| Formula | Space group | Functional | Result |
|---|---|---|---|
| monoclinic NaCr(CO3)(SO4) | P21 | HSE06 hybrid DFT | calculated lowest direct bandgap 4.91 eV |
| trigonal K6OS2 | P-3m1 | HSE06 hybrid DFT | calculated energy gap 3.06 eV |
| orthorhombic AgTeBr4 | Cccm | r2SCAN+rVV10 | width of the photon-energy range with hyperbolic dispersion 1.89 eV; average interband ε₂ between 800 and 2500 nm 5.7 |
| Rh5Ir4Zn | P4/mmm | r2SCAN meta-GGA | shortest Rh–Ir bond length 2.67 Å; shortest Rh–Zn bond length 2.67 Å; closest Rh–Rh contact distance 2.71 Å |